{"compound": "ErScS3", "space_group": "Pnma, orthorhombic", "method": "HSE06", "clamped-ion dielectric permittivity ε(∞)": 6.69, "refr. index": 2.59, "double refraction": 0.070, "reflectance in the transparent region below the gap": 0.196, "clamped-ion polarisability [Å³ per formula unit]": 16.4}
{"compound": "ZnMnTe2", "space_group": "P-4m2, tetragonal", "method": "r2SCAN+rVV10 and PBEsol+U", "clamped-ion dielectric permittivity ε(∞)": 7.85, "ε_ion": 2.34, "refr. index": 2.80, "double refraction": 0.018, "reflectance in the transparent region below the gap": 0.225, "clamped-ion polarisability [Å³ per formula unit]": 19.5}